DFT results

| Compound | Symmetry | Method | Remark | Result |
|---|---|---|---|---|
| tetragonal Sc4RuCo | P4/mmm, no. 123 | LDA | - | total spin moment 0.30 μB/formula unit |
| Si2P2S | Cmc21 | HSEsol | - | magnetic moment 0.00 μB/formula unit |
| BiTaO4 | Pnna | r2SCANh | - | total magnetic moment per formula unit 0.00 μB |
| cubic AcPo | Pm-3m, no. 221 | PBE | - | magnetic moment 0.3 μB/formula unit |
| rhombohedral GeCr2SiTe6 | R3, no. 146 | HSEsol | another spin order may be lower | net magnetic moment 6.0 μB per formula unit |
| rhombohedral BaAgF6 | R-3m, no. 166 | r2SCAN | - | total spin moment 1.00 μB per formula unit |
| tetragonal Sr2YCrO5 | P4/nmm, no. 129 | r2SCAN+U | - | magnetic moment 0.00 μB/formula unit |
| tetragonal Sr5Au2Sn | I4/mcm, no. 140 | r2SCAN | - | net moment m per formula unit 0.27 μ_B |